When Cs3GaSe3 (C2/m) is calculated with r²SCAN+rVV10, the occupied Se 4p band center relative to the valence band maximum is -0.99 eV. When LaCuCl4 (I41/amd) is calculated with r²SCAN+rVV10, the occupied Cl 3p band center relative to the valence band maximum is -3.97 eV. We ran r²SCAN+rVV10 on RbCrP2Se2S5 (C2) and found that its occupied Se 4p band center relative to the valence band maximum is -2.19 eV, its per-atom electron population of the occupied S(3p) states is 4.6 and its occupied S 3p band center relative to the valence band maximum is -2.76 eV. We ran r²SCAN+rVV10 on CuInZrTe3 (P21/m) and found that its occupied Zr 4d band center relative to the valence band maximum is -3.04 eV, its per-atom electron population of the occupied Te(5s) states is 1.8, its occupied Te 5s band center relative to the valence band maximum is -11.65 eV, its per-atom electron population of the occupied Te(5p) states is 4.5 and its occupied Te 5p band center relative to the valence band maximum is -3.21 eV.